Calculated properties

V2FeO4 (No. 227) was studied in PBE+D3 (remark: D3 may have made this false), where its unit-cell volume (56 atoms) equals 581.3 Å³.

MoSrBa2O6 (No. 12) was studied in r²SCAN, where its volume of the conventional unit cell (Z = 2) equals 315.4 Å³.

Within PBE, Pb2GeSi3N8 (Pm) is found to have a volume of the conventional unit cell (14 atoms) of 185.2 Å³.

CNS3BrAsF6 (No. 2) was studied in r2SCAN+rVV10, where its conventional cell volume equals 433.4 Å³ and its number of atoms in the cell equals 26.